## Hg3TeS2 (space group C2)
r²SCANh results
volume of the conventional unit cell (Z = 2): 342.4 Å³
volume per atom: 28.53 Å³

## rhombohedral Ca<sub>4</sub>ZrO<sub>6</sub> (space group R-3c)
SevenNet-l3i5 (machine-learned potential) results
volume of the conventional unit cell (hexagonal axes, Z = 6): 938.0 Å³

## trigonal Hf<sub>3</sub>AlCN (space group P-3m1)
r2SCAN meta-GGA results
volume of the conventional unit cell (Z = 2): 176.9 Å³

## trigonal BaAu<sub>2</sub>H<sub>4</sub> (space group P-3m1)
r2SCAN meta-GGA results
volume of the conventional unit cell: 106.3 Å³
number of atoms in the cell: 7

## orthorhombic SrYAgSe<sub>3</sub> (space group Cmcm)
r2SCAN meta-GGA results
volume of the conventional unit cell: 618.9 Å³
number of atoms in the cell: 24

## monoclinic ordered Ge<sub>0.5</sub>Si<sub>0.5</sub>O<sub>2</sub> (space group P2<sub>1</sub>)
PBE+D3(BJ) results
volume of the conventional unit cell: 182.2 Å³
number of atoms in the cell: 12

## α-RuP4 (space group P21/c)
r2SCAN meta-GGA results
volume of the conventional unit cell (Z = 2): 163.6 Å³

## rhombohedral ZrSe<sub>2</sub> (space group R3m)
optB88-vdW results
volume of the conventional unit cell (hexagonal axes, 9 atoms): 233.2 Å³
volume per atom: 25.91 Å³

## triclinic AuRu(PO<sub>4</sub>)<sub>2</sub> (space group P-1)
r2SCAN meta-GGA results
volume of the conventional unit cell (12 atoms): 153.4 Å³
volume per atom: 12.78 Å³

## tetragonal LaCu<sub>2</sub>Si<sub>2</sub> (space group I4/mmm)
DFT (PBE) results
volume of the conventional unit cell (10 atoms): 173.3 Å³

## cubic Tl<sub>2</sub>PtF<sub>6</sub> (space group Fm-3m)
HSE06 hybrid DFT results
volume of the conventional unit cell: 688.3 Å³
number of atoms in the cell: 36

## BaSr2ZnTe4 (space group P2/m)
r2SCAN meta-GGA results
volume of the conventional unit cell (Z = 1): 294.5 Å³
volume per atom: 36.81 Å³

## cubic FeO (space group Fm-3m)
revPBE+D3 results
volume of the conventional unit cell (8 atoms): 76.96 Å³

## trigonal Ga<sub>2</sub>AlAs<sub>3</sub> (space group P3m1)
PET-OMat-S (machine-learned potential) results
volume of the conventional unit cell (6 atoms): 142.3 Å³

## orthorhombic CrGeO<sub>4</sub> (space group Cmmm)
r²SCAN+U results
volume of the conventional unit cell: 113.8 Å³
number of atoms in the cell: 12

## tetragonal CuSbTe (space group I4<sub>1</sub>md)
r2SCAN meta-GGA results
volume of the conventional unit cell (12 atoms): 341.6 Å³

## LaY2ScO6 (space group R3)
AM05 results
volume of the conventional unit cell (hexagonal axes, 30 atoms): 421.2 Å³

## monoclinic Zr<sub>4</sub>Sb<sub>2</sub>O<sub>11</sub> (space group C2/c)
r2SCAN meta-GGA results
volume of the conventional unit cell: 1027 Å³
number of atoms in the cell: 68

## K2Au2TiTe4 (space group C222)
PET-MAD-S 1.6 (machine-learned potential) results
volume of the conventional unit cell (18 atoms): 561.7 Å³

## tetragonal Cs<sub>2</sub>RbHg<sub>2</sub>F<sub>7</sub> (space group I4/mmm)
r2SCAN meta-GGA results
volume of the conventional unit cell: 494.9 Å³
number of formula units Z: 2
volume per atom: 20.62 Å³

## Cu3Au-type MgPt<sub>3</sub>
r2SCAN meta-GGA results
volume of the conventional unit cell: 60.56 Å³
number of atoms in the cell: 4

## rock-salt HgS (space group Fm-3m)
MACE-MPA-0 (machine-learned potential) results
volume of the conventional unit cell: 175.0 Å³
number of formula units Z: 4

## hexagonal RbYMn<sub>2</sub>O<sub>6</sub> (space group P-6m2)
DFT (PBE) results
volume of the conventional unit cell (Z = 1): 124.4 Å³

## rhombohedral Ti<sub>10</sub>C<sub>9</sub>Sb<sub>2</sub> (space group R-3m)
r2SCAN meta-GGA results
volume of the conventional unit cell (hexagonal axes): 774.9 Å³
number of formula units Z: 3
volume per atom: 12.30 Å³

## cubic Hf<sub>2</sub>Os<sub>3</sub>IrZn<sub>2</sub> (space group Pn-3m)
r2SCAN meta-GGA results
volume of the conventional unit cell (Z = 2): 246.6 Å³

## rhombohedral SrZnO<sub>2</sub> (space group R-3m)
r2SCAN meta-GGA results
volume of the conventional unit cell (hexagonal axes): 226.7 Å³
number of atoms in the cell: 12

## orthorhombic Al<sub>3</sub>AsSb<sub>2</sub> (space group Pmm2)
r2SCAN meta-GGA results
volume of the conventional unit cell: 325.7 Å³
number of atoms in the cell: 12
volume per atom: 27.14 Å³

## Hg3S2Se (space group P31m)
Stillinger-Weber (force field) results
volume of the conventional unit cell: 312.9 Å³
number of formula units Z: 2
volume per atom: 26.08 Å³

## orthorhombic HfZrSnGeO<sub>8</sub> (space group Pmmm)
MACE-MPA-0 (machine-learned potential) results
volume of the conventional unit cell: 146.0 Å³
number of atoms in the cell: 12

## Li2SrNb2O7 (space group I4/mmm)
DFT (PBE) results
volume of the conventional unit cell: 289.9 Å³
number of atoms in the cell: 24

## rhombohedral GeNH<sub>6</sub>F (space group R3m)
rev-vdW-DF2 results
volume of the conventional unit cell (hexagonal axes): 283.1 Å³
number of atoms in the cell: 27

## trigonal CsMnFeCl<sub>6</sub> (space group P-31m)
MACE-MPA-0 (machine-learned potential) results
volume of the conventional unit cell (Z = 2): 586.1 Å³
volume per atom: 32.56 Å³